Calculated properties

Formula & Symmetry & Case & Theory & Result \\
\hline
Ba2HoNbO6 & Fm-3m & holes & r2SCAN + SOC & Seebeck coefficient S at T = 600 K and doping concentration 1e+18 cm⁻³ 822 μV K⁻¹; Seebeck coefficient S at T = 600 K and doping concentration 1e+19 cm⁻³ 624 μV K⁻¹; Seebeck coefficient S at T = 600 K and doping concentration 1e+20 cm⁻³ 426 μV K⁻¹; Seebeck coefficient S at T = 600 K and doping concentration 1e+21 cm⁻³ 229 μV K⁻¹ \\
BaAgBiTe$_3$ & #11 & conduction electrons & HSE06 + SOC & Seebeck coefficient S at T = 600 K and doping concentration 1e+18 cm⁻³ -428 μV K⁻¹; Seebeck coefficient S at T = 600 K and doping concentration 1e+19 cm⁻³ -298 μV K⁻¹; Seebeck coefficient S at T = 600 K and doping concentration 1e+20 cm⁻³ -112 μV K⁻¹ \\